Ti5As3N in P6_3/mcm, #193 was studied in r2SCAN, where its cell volume V equals 253.1 Å³, its number of formula units Z equals 2 and its volume per atom equals 14.06 Å³. Within r2SCANh, NiAs-type MnSe is found to have a cell volume V of 80.28 Å³, a number of atoms in the cell of 4 and a volume per atom of 20.07 Å³. Within HSE12s, TlGeSbBr6 in P312, #149 is found to have a cell volume (Z = 1) of 333.7 Å³. In3Ga2B2As7 in R3m was studied in r2SCAN, where its conventional cell volume (hexagonal axes) equals 948.6 Å³ and its number of atoms in the cell equals 42. ScAg2Si2 in I4/mmm, #139 was studied in PBEsol, where its unit cell volume (10 atoms) equals 169.9 Å³ and its volume per atom equals 16.99 Å³. Cd(BH4)2 in I4_1/acd, #142 was studied in r2SCAN+rVV10, where its cell volume equals 765.6 Å³, its number of atoms in the cell equals 88 and its volume per atom equals 8.700 Å³. Lu2RuZn in P4/mmm, #123 was studied in r2SCAN, where its unit cell volume equals 78.20 Å³ and its number of formula units Z equals 1. MnPt3Cu in Cmcm, #63 was studied in SevenNet-l3i5 (machine-learned potential) (remark: not the ground state), where its cell volume (Z = 4) equals 282.0 Å³. C5Br8F4N2O in C2/c, #15 was studied in LDA, where its volume of the conventional unit cell equals 1468 Å³ and its number of atoms in the cell equals 80. C7Si in P3m1, #156 was studied in MACE-MPA-0+D3(BJ) (machine-learned potential), where its unit cell volume equals 54.05 Å³ and its number of atoms in the cell equals 8. Within HSE06+D3, Cd10TiGe4S20 in I-4, #82 is found to have a conventional cell volume of 1690 Å³ and a number of formula units Z of 2. SnGe3Te4 in Pm was studied in rev-vdW-DF2, where its cell volume V equals 232.3 Å³ and its number of atoms in the cell equals 8. Mo2SnPbO8 in P2_1, #4 was studied in PBEsol, where its unit cell volume equals 389.4 Å³, its number of formula units Z equals 2 and its volume per atom equals 16.23 Å³. Within r2SCAN, YSn3As4 in Pm-3m is found to have a cell volume (8 atoms) of 194.4 Å³. BaIn5 in P6/mmm, #191 was studied in r2SCAN, where its unit cell volume equals 177.4 Å³ and its number of atoms in the cell equals 6. anti-Ruddlesden–Popper Ba4As2O in I4/mmm, #139 was studied in PBEsol, where its unit-cell volume (Z = 2) equals 454.9 Å³.